DFT results

- Ta₃Mn₃Ir₃Al₂Tl (space group Imm2, orthorhombic), -0.75% (001) biaxial strain: HSE calculated minimum direct band gap 1.450 eV, strain energy per atom 2.159 meV/atom, average in-plane stress (σ_xx + σ_yy)/2 (tensile > 0) -3.163 GPa
- La₈CuSi₂ (space group C2/m, monoclinic): r²SCAN interband ε_2 at 3 eV 12, interband ε_2 at 5 eV 5.0
- CuAu4In4 (space group I-42m): r²SCAN DOS at the Fermi level (SOC included) 0.33 per eV per atom
- In2Se3 (space group Imm2), Cr on In's site: r²SCAN+rVV10 with HSE06 band edges ZPL energy for hole capture by the -1 charge state 0.79 eV, d_FC (hole capture, initial charge state -1) 0.20 eV, mean energy of the phonons coupled to hole capture by a centre of charge -1 22 meV, lower limit on the Huang–Rhys factor for hole capture by a center of charge -1 9.0, classical hole capture barrier (q = -1) 0.46 eV, vertical emission energy for radiative hole capture by the -1 state 0.60 eV
- BaMg₂P₂ (space group P-3m1, trigonal), O_P center, at the allowed chemical potentials that minimize its formation energy: r²SCAN+rVV10 with HSE06 band edges charge-state +1 formation energy (E_F at the VB maximum) 0.58 eV, charge-state 0 formation energy (E_F at the VB maximum) 2.34 eV
- Sr₂RhPt (space group Amm2, orthorhombic): r²SCAN Sr 4d partial density of states at the Fermi level per eV per Sr atom 0.27, Rh 4d partial density of states at the Fermi level per eV per Rh atom 0.75, Pt 5d partial density of states at the Fermi level per eV per Pt atom 0.37
- ordered GeSe₀.₅S₀.₅ (space group P2₁/m, monoclinic): strained cells' levels (r²SCAN, without spin-orbit coupling) deformation potential E_def of the valence band 2.8 eV
- RbGeBrF₂ (space group P2₁/m, monoclinic): r²SCAN+rVV10 shifted to the HSE06 gap refractive index at 589 nm for light polarized nearly perpendicular to the ab plane 1.63, real part of the refractive index for E ∥ b at 589 nm 1.68, refractive index at 589 nm in a direction 5° from the a axis 1.99
- AgNi₂RuO₆ (space group R3, rhombohedral): r²SCAN+U opposite-spin valence band edge below the VBM 0.19 eV, CBM offset between the two spin channels 0.53 eV
- hexagonal Co(0001) deposited on rhombohedral CaCN₂(01-12): r²SCAN+rVV10 (remark: this method failed a lab check: work of separation) interface separation energy 0.887 J m-2
- YZrFe2Ge2C (space group Cm): r²SCAN elastic shear modulus 78.6 GPa, tensile modulus 196 GPa, Poisson's ratio σ 0.25, crystallographic density D_x 6.82 g cm⁻³, bulk modulus 130 GPa, elastic anisotropy index Aᵁ 0.44
- BaYCuCoO5 (space group P4mm), at 600 K: r²SCAN+U median heat-carrier speed in the most thermally conductive direction 2.5 km s⁻¹, κ-weighted median phonon lifetime for transport along the most conductive direction 1.8 ps